First-principles data

tetragonal Al4CON2 (I-42m), temperature: 300 K by r²SCAN => lattice contribution to the thermal conductivity parallel to a 89 W/m-K, lattice thermal conductivity along the b axis 89 W/m-K, phonon thermal conductivity parallel to c 89 W/m-K
orthorhombic Ba2FeS3 (Pnma), temperature: 300 K by r2SCAN+rVV10 => κ_ph 2.6 W/m-K, monoisotopic lattice thermal conductivity 2.6 W/m-K, phonon thermal conductivity κ_ph in grains of size 100 nm 1.8 W/m-K, thermal diffusivity α (lattice only) 1.8 mm²/s, C_V per unit volume 1.48 MJ/(m³ K), anharmonic linewidth/frequency (heat-capacity-weighted, %) 1.7
Na2ZrGe2O7 (P-1), at 300 K by r²SCAN => κ_ph 1.7 W/m-K, monoisotopic lattice thermal conductivity 1.7 W/m-K, phonon thermal conductivity κ_ph in grains of size 100 nm 1.6 W/m-K, thermal diffusivity α (lattice only) 0.72 mm²/s, C_V per unit volume 2.36 MJ/(m³ K), anharmonic linewidth/frequency (heat-capacity-weighted, %) 4.7
trigonal SrMn(PO4)2 (P-3), temperature: 600 K by r2SCAN+U => κ_ph 1.7 W/m-K, monoisotopic lattice thermal conductivity 1.7 W/m-K, phonon thermal conductivity κ_ph in grains of size 100 nm 1.7 W/m-K, thermal diffusivity α (lattice only) 0.57 mm²/s, C_V per unit volume 3.04 MJ/(m³ K), anharmonic linewidth/frequency (heat-capacity-weighted, %) 7.4
orthorhombic CaHfO3, temperature: 300 K by r²SCAN => lattice contribution to the thermal conductivity parallel to a 4.4 W/m-K, lattice thermal conductivity along the b axis 5.0 W/m-K, phonon thermal conductivity parallel to c 5.2 W/m-K
triclinic Ca3CoRhO6 (P-1), temperature: 300 K by r2SCAN+U => κ_ph 1.9 W/m-K, monoisotopic lattice thermal conductivity 1.9 W/m-K, phonon thermal conductivity κ_ph in grains of size 100 nm 1.7 W/m-K, thermal diffusivity α (lattice only) 0.68 mm²/s, C_V per unit volume 2.85 MJ/(m³ K), anharmonic linewidth/frequency (heat-capacity-weighted, %) 5.7
orthorhombic CaSn2Te3 (Immm), temperature: 300 K by r2SCAN+rVV10 => lattice contribution to the thermal conductivity parallel to a 1.3 W/m-K, lattice thermal conductivity along the b axis 2.3 W/m-K, phonon thermal conductivity parallel to c 1.1 W/m-K
tetragonal PbZr3O8 (I-42m), temperature: 300 K by r²SCAN => κ_ph 2.1 W/m-K, monoisotopic lattice thermal conductivity 2.1 W/m-K, phonon thermal conductivity κ_ph in grains of size 100 nm 2.0 W/m-K, thermal diffusivity α (lattice only) 0.76 mm²/s, C_V per unit volume 2.73 MJ/(m³ K), anharmonic linewidth/frequency (heat-capacity-weighted, %) 7.7
monoclinic Cr3(PO4)2 (P21/c), temperature: 300 K by r2SCAN+U => lattice contribution to the thermal conductivity parallel to a 5.7 W/m-K, lattice thermal conductivity along the b axis 5.6 W/m-K, phonon thermal conductivity parallel to c 6.8 W/m-K
NdMnSbO (P4/nmm), at 300 K by r²SCAN => lattice contribution to the thermal conductivity parallel to a 7.7 W/m-K, lattice thermal conductivity along the b axis 7.7 W/m-K, phonon thermal conductivity parallel to c 3.1 W/m-K
powellite (CaMoO4), temperature: 600 K by r²SCAN => κ_ph 2.0 W/m-K, monoisotopic lattice thermal conductivity 2.1 W/m-K, phonon thermal conductivity κ_ph in grains of size 100 nm 1.9 W/m-K, thermal diffusivity α (lattice only) 0.70 mm²/s, C_V per unit volume 2.92 MJ/(m³ K), anharmonic linewidth/frequency (heat-capacity-weighted, %) 5.0
hexagonal NaSrAs (P-62m), temperature: 600 K by r2SCAN+rVV10 => lattice contribution to the thermal conductivity parallel to a 1.3 W/m-K, lattice thermal conductivity along the b axis 1.3 W/m-K, phonon thermal conductivity parallel to c 1.6 W/m-K
cubic Ba2PtZrO6 (Fm-3m), temperature: 300 K by r²SCAN => κ_ph 8.9 W/m-K, monoisotopic lattice thermal conductivity 9.0 W/m-K, phonon thermal conductivity κ_ph in grains of size 100 nm 5.6 W/m-K, thermal diffusivity α (lattice only) 3.7 mm²/s, C_V per unit volume 2.43 MJ/(m³ K), anharmonic linewidth/frequency (heat-capacity-weighted, %) 1.5
antifluorite Li2Se (Fm-3m), temperature: 300 K by r²SCAN => κ_ph 11 W/m-K, monoisotopic lattice thermal conductivity 12 W/m-K, phonon thermal conductivity κ_ph in grains of size 100 nm 7.1 W/m-K, thermal diffusivity α (lattice only) 5.5 mm²/s, C_V per unit volume 2.02 MJ/(m³ K), anharmonic linewidth/frequency (heat-capacity-weighted, %) 1.9
monoclinic MgAsS3 (C2/m), temperature: 600 K by r2SCAN+rVV10 => κ_ph 3.3 W/m-K, monoisotopic lattice thermal conductivity 3.3 W/m-K, phonon thermal conductivity κ_ph in grains of size 100 nm 2.4 W/m-K, thermal diffusivity α (lattice only) 1.8 mm²/s, C_V per unit volume 1.84 MJ/(m³ K), anharmonic linewidth/frequency (heat-capacity-weighted, %) 3.4
tetragonal Mn3O2F4 (P42/mnm), temperature: 600 K by r2SCAN+U => lattice contribution to the thermal conductivity parallel to a 3.2 W/m-K, lattice thermal conductivity along the b axis 3.2 W/m-K, phonon thermal conductivity parallel to c 5.8 W/m-K
orthorhombic Sr2GdO4 (Pbam), temperature: 600 K by r²SCAN => lattice contribution to the thermal conductivity parallel to a 2.3 W/m-K, lattice thermal conductivity along the b axis 2.4 W/m-K, phonon thermal conductivity parallel to c 3.4 W/m-K
monoclinic Ag2PdPt3S8 (P2/m), temperature: 600 K by r²SCAN => κ_ph 2.2 W/m-K, monoisotopic lattice thermal conductivity 2.2 W/m-K, phonon thermal conductivity κ_ph in grains of size 100 nm 1.5 W/m-K, thermal diffusivity α (lattice only) 1.1 mm²/s, C_V per unit volume 2.07 MJ/(m³ K), anharmonic linewidth/frequency (heat-capacity-weighted, %) 2.7
hexagonal RbCr3S3 (P63/m), temperature: 600 K by r²SCAN => lattice contribution to the thermal conductivity parallel to a 0.37 W/m-K, lattice thermal conductivity along the b axis 0.37 W/m-K, phonon thermal conductivity parallel to c 3.6 W/m-K
Bi2In3S7 (Cmc21), at 300 K by r2SCAN+rVV10 (remark: metallic, and in good metals electrons carry most of the heat; the lattice part leaves out scattering by electrons, so may be too high) => κ_ph 0.79 W/m-K, monoisotopic lattice thermal conductivity 0.79 W/m-K, phonon thermal conductivity κ_ph in grains of size 100 nm 0.70 W/m-K, thermal diffusivity α (lattice only) 0.50 mm²/s, C_V per unit volume 1.60 MJ/(m³ K), anharmonic linewidth/frequency (heat-capacity-weighted, %) 6.8
orthorhombic Gd2TiO5, temperature: 600 K by r²SCAN => κ_ph 3.6 W/m-K, monoisotopic lattice thermal conductivity 3.6 W/m-K, phonon thermal conductivity κ_ph in grains of size 100 nm 2.6 W/m-K, thermal diffusivity α (lattice only) 1.3 mm²/s, C_V per unit volume 2.78 MJ/(m³ K), anharmonic linewidth/frequency (heat-capacity-weighted, %) 4.8
monoclinic Mg2ZnN2 (C2/m), temperature: 300 K by r²SCAN => κ_ph 8.7 W/m-K, monoisotopic lattice thermal conductivity 8.9 W/m-K, phonon thermal conductivity κ_ph in grains of size 100 nm 4.7 W/m-K, thermal diffusivity α (lattice only) 3.6 mm²/s, C_V per unit volume 2.39 MJ/(m³ K), anharmonic linewidth/frequency (heat-capacity-weighted, %) 2.4
γ-Li3VO4, temperature: 600 K by r²SCAN => κ_ph 5.6 W/m-K, monoisotopic lattice thermal conductivity 5.7 W/m-K, phonon thermal conductivity κ_ph in grains of size 100 nm 4.4 W/m-K, thermal diffusivity α (lattice only) 1.6 mm²/s, C_V per unit volume 3.48 MJ/(m³ K), anharmonic linewidth/frequency (heat-capacity-weighted, %) 4.2
Sr3CaMnO6 (R-3c), at 600 K by r2SCAN+U => κ_ph 3.4 W/m-K, monoisotopic lattice thermal conductivity 3.4 W/m-K, phonon thermal conductivity κ_ph in grains of size 100 nm 2.8 W/m-K, thermal diffusivity α (lattice only) 1.2 mm²/s, C_V per unit volume 2.84 MJ/(m³ K), anharmonic linewidth/frequency (heat-capacity-weighted, %) 3.3
chalcopyrite BeSiN2 (I-42d), temperature: 600 K by r²SCAN => κ_ph 69 W/m-K, monoisotopic lattice thermal conductivity 70 W/m-K, phonon thermal conductivity κ_ph in grains of size 100 nm 43 W/m-K, thermal diffusivity α (lattice only) 17 mm²/s, C_V per unit volume 4.07 MJ/(m³ K), anharmonic linewidth/frequency (heat-capacity-weighted, %) 0.46
monoclinic Ba2SrUO6 (P21/c), temperature: 300 K by r²SCAN => lattice contribution to the thermal conductivity parallel to a 1.8 W/m-K, lattice thermal conductivity along the b axis 1.6 W/m-K, phonon thermal conductivity parallel to c 1.8 W/m-K
CdSnSb2 (I-42d), at 300 K by r2SCAN+rVV10 => κ_ph 5.3 W/m-K, monoisotopic lattice thermal conductivity 5.3 W/m-K, phonon thermal conductivity κ_ph in grains of size 100 nm 2.3 W/m-K, thermal diffusivity α (lattice only) 4.5 mm²/s, C_V per unit volume 1.17 MJ/(m³ K), anharmonic linewidth/frequency (heat-capacity-weighted, %) 1.6
orthorhombic Zr2Te (Pnma), temperature: 600 K by r²SCAN (remark: metallic, and in good metals electrons carry most of the heat; the lattice part leaves out scattering by electrons, so may be too high) => lattice contribution to the thermal conductivity parallel to a 1.7 W/m-K, lattice thermal conductivity along the b axis 2.9 W/m-K, phonon thermal conductivity parallel to c 2.0 W/m-K
La4N2S3 (C2/m), at 600 K by r2SCAN+rVV10 => lattice contribution to the thermal conductivity parallel to a 2.3 W/m-K, lattice thermal conductivity along the b axis 4.2 W/m-K, phonon thermal conductivity parallel to c 2.9 W/m-K
tetragonal Zn4O3S (I-42m), temperature: 300 K by r²SCAN => lattice contribution to the thermal conductivity parallel to a 24 W/m-K, lattice thermal conductivity along the b axis 24 W/m-K, phonon thermal conductivity parallel to c 21 W/m-K
tetragonal ErAgTe2 (P-421m), temperature: 300 K by r2SCAN+rVV10 => lattice contribution to the thermal conductivity parallel to a 1.3 W/m-K, lattice thermal conductivity along the b axis 1.3 W/m-K, phonon thermal conductivity parallel to c 1.2 W/m-K
SiSe (Cmc21), at 300 K by r2SCAN+rVV10 => lattice contribution to the thermal conductivity parallel to a 17 W/m-K, lattice thermal conductivity along the b axis 1.3 W/m-K, phonon thermal conductivity parallel to c 14 W/m-K